First-principles data

Within optB86b-vdW, NSr2 in P-3m1, trigonal is found to have a formation enthalpy of -0.69 eV atom⁻¹.